Calculated properties

Q: What does r2SCAN+rVV10 give for NaLiLa₄Co₂Zn₂B₂ [P4mm, No. 99]?
A: The mean surface energy of the equilibrium shape is 0.64 J/m², the share of the equilibrium shape on its main form of face is 61 %, the flatness of the equilibrium shape is 3.44, the elongation of the equilibrium shape is 1, the sphericity of the equilibrium shape is 0.73 and the formation energy of a 5 nm particle is -0.106 eV per atom.